Computed values

Ca3GeO5 (P-43m) by HSE06 → conventional cell volume (Z = 1) 130.0 Å³
pyrochlore Sc2Si2O7 (Fd-3m) by MACE-MPA-0 (machine-learned potential) → cell volume V (88 atoms) 823.3 Å³
C8H20NiO4P2S4 (P21/c) by r2SCAN+rVV10 → volume of the conventional unit cell (78 atoms) 835.4 Å³
uranic oxide (P212121) by r²SCAN → unit cell volume (16 atoms) 215.8 Å³
ZnGeSe (P3m1) by MACE-MPA-0 (machine-learned potential) → unit cell volume 61.61 Å³, number of formula units Z 1
Ir2TaIn (P4/mmm) by r²SCAN → unit cell volume (4 atoms) 65.40 Å³
EuIr3Ga2 (P6/mmm) by PBE+U → conventional cell volume 108.1 Å³, number of formula units Z 1
Sr15Ti16N32 (P4mm) by PBEsol → unit cell volume 909.7 Å³, number of atoms in the cell 63
GaSeTe (P1) by rev-vdW-DF2 → unit cell volume (Z = 2) 163.7 Å³
lutetium monoxide (P63/mmc) by HSE06 → unit cell volume 52.58 Å³, number of formula units Z 2
HfPd3 (Pm-3m) by LDA → volume of the conventional unit cell 60.28 Å³, number of atoms in the cell 4
LiLaSe2 (R-3m) by AM05 → unit cell volume (hexagonal axes, Z = 3) 305.9 Å³
half-Heusler MgPdSb (F-43m) by r²SCAN → volume of the conventional unit cell 249.4 Å³, number of formula units Z 4
Sr2ZrNbO6 (P4/m) by PBEsol → unit cell volume (10 atoms) 132.5 Å³
Sr4Sm4Ga3AlO16 (P-1) by rev-vdW-DF2 → cell volume (28 atoms) 362.0 Å³, volume per atom 12.93 Å³
CaBeSbH (P3m1) by LAK → unit cell volume 71.03 Å³, number of formula units Z 1, volume per atom 17.76 Å³
PbLuCuSe2S (Pnma) by r²SCAN → unit-cell volume (Z = 4) 569.8 Å³, volume per atom 23.74 Å³
Rh3Ni2 (R-3m) by MACE-MPA-0 (machine-learned potential) → cell volume (hexagonal axes) 196.2 Å³, number of atoms in the cell 15
Tl4Sr8PdNb10WO40 (P4/m) by r2SCANh → volume of the unit cell (Z = 1) 923.5 Å³
MoReTe2 (Pm) by r2SCAN+rVV10 → unit cell volume 321.5 Å³, number of atoms in the cell 12
SnSi4Ge5 (Imm2) by PBEsol → conventional cell volume (20 atoms) 451.9 Å³
CsMn2FeO6 (C2/m) by r2SCAN+U → unit cell volume 314.0 Å³, number of atoms in the cell 20
Mg3CdO4 (Cm) by PBEsol → cell volume (32 atoms) 391.8 Å³
InGaSbAs (Cm) by LDA → unit-cell volume (24 atoms) 666.7 Å³
pyrochlore La2Hf2O7 (Fd-3m) by HSE06 → volume of the conventional unit cell 1247 Å³, number of formula units Z 8
Sr2Ag3InSb4 (P-4m2) by r2SCAN+rVV10 → unit-cell volume (10 atoms) 272.9 Å³
ZrHf2Ru (P4mm) by HSE06 → unit cell volume 79.18 Å³, number of formula units Z 1
InAlPBi (Pmm2) by r²SCAN → unit cell volume 114.3 Å³, number of atoms in the cell 4
ZrSnPt2S8 (C2/m) by GFN1-xTB (tight binding) → unit cell volume 471.5 Å³, number of formula units Z 2
Ca2InPN4 (Pmn21) by r²SCAN → conventional cell volume (16 atoms) 228.9 Å³, volume per atom 14.31 Å³
TiPt3CuAg (Pm) by r2SCAN+SOC → unit cell volume (Z = 1) 88.95 Å³
Al2WSiON4 (P63mc) by r2SCAN+rVV10 → volume of the conventional unit cell (Z = 2) 183.2 Å³, volume per atom 10.18 Å³